* Sc3Pd4 [R-3, No. 148]: r2SCAN unit cell volume (hexagonal axes, Z = 6) 731.6 Å³
* MnWPt10 [C2/m, No. 12]: MACE-MPA-0 (machine-learned potential) (remark: not the ground state) unit cell volume 371.8 Å³, number of formula units Z 2
* LaMgRh3Si [P-6m2, No. 187]: r2SCAN unit cell volume 104.9 Å³, number of formula units Z 1
* CsBiO3 [Pm-3m, No. 221]: PET-OMat-S (machine-learned potential) unit cell volume (5 atoms) 86.40 Å³
* ordered Ge0.5Si0.5O2 [Cmmm, No. 65]: r2SCAN conventional cell volume (12 atoms) 102.4 Å³
* PtAgCuAl5 [P3m1, No. 156]: PBEsol conventional cell volume (8 atoms) 125.5 Å³, volume per atom 15.69 Å³
* ZnTeO4 [P2/c, No. 13]: HSE06 volume of the conventional unit cell 134.6 Å³, number of formula units Z 2, volume per atom 11.21 Å³
* BaSr3Mg2SbAs3 [Cm, No. 8]: r2SCAN volume of the conventional unit cell (20 atoms) 627.0 Å³, volume per atom 31.35 Å³
* Heusler Ni2HfSn: r2SCAN+D3 unit-cell volume (16 atoms) 237.9 Å³
* auricupride (AuCu3): r2SCAN unit cell volume 52.19 Å³, number of formula units Z 1
* CaCuIn5 [P4/mmm]: r2SCAN cell volume V 165.1 Å³, number of formula units Z 1
* Sr2GaGe [Amm2, No. 38]: r2SCAN unit-cell volume (8 atoms) 238.9 Å³
* Ga4S4TeSe [Imm2, No. 44]: PBEsol cell volume V (20 atoms) 496.7 Å³
* In3AlGa2P2As4 [C222]: MACE-MPA-0 (machine-learned potential) unit cell volume 613.7 Å³, number of atoms in the cell 24, volume per atom 25.57 Å³
* AlMoN2 [Pmma, No. 51]: MACE-MPA-0 (machine-learned potential) conventional cell volume 76.68 Å³, number of formula units Z 2, volume per atom 9.586 Å³
* In3Al3As2Sb4 [P3m1, No. 156]: r2SCAN conventional cell volume (Z = 1) 360.1 Å³
* AgAuCu12Ga2 [Imm2, No. 44]: PBEsol cell volume 398.3 Å³, number of atoms in the cell 32
* CsZnAs [P-6m2, No. 187]: PBEsol unit cell volume (Z = 1) 88.84 Å³, volume per atom 29.61 Å³
* Li2ReO3 [R-3c, No. 167]: r2SCAN unit cell volume (hexagonal axes) 316.1 Å³, number of formula units Z 6, volume per atom 8.780 Å³
* Cu2Ni(CN)3 [Cmc21, No. 36]: r2SCAN unit cell volume 416.9 Å³, number of atoms in the cell 36
* LiPd2Cd [Fm-3m, No. 225]: r2SCAN unit cell volume 246.7 Å³, number of formula units Z 4
* NaTaN2 [I-42d, No. 122]: PBEsol unit cell volume (Z = 4) 247.8 Å³
* AgCdInSe3 [Cm, No. 8]: r2SCAN unit cell volume (Z = 2) 340.6 Å³
* SrPdSb [P63/mmc, No. 194]: r2SCAN unit cell volume 164.2 Å³, number of atoms in the cell 6
* SmAlO3 perovskite: vdW-DF3-opt2 cell volume V 210.0 Å³, number of atoms in the cell 20, volume per atom 10.50 Å³
* ordered Nb0.5Ta0.5Mo2 [Cmmm, No. 65]: HSE06 unit-cell volume (12 atoms) 193.7 Å³, volume per atom 16.14 Å³
* Y2Mn6O9 [C2/m]: r2SCAN unit cell volume 426.4 Å³, number of atoms in the cell 34
* ordered CaSe0.75S0.25 [Pm-3m, No. 221]: r2SCAN unit cell volume (8 atoms) 203.6 Å³
* Hf2TiSe6 [C2/m]: rVV10 volume of the conventional unit cell (18 atoms) 445.5 Å³
* body-centered cubic Na: optB88-vdW unit cell volume (2 atoms) 72.55 Å³
* YTe7 [Pm-3m, No. 221]: r2SCAN volume of the conventional unit cell (Z = 1) 262.0 Å³
* VWS8 [P1, No. 1]: r2SCAN+D4 unit cell volume (Z = 2) 462.4 Å³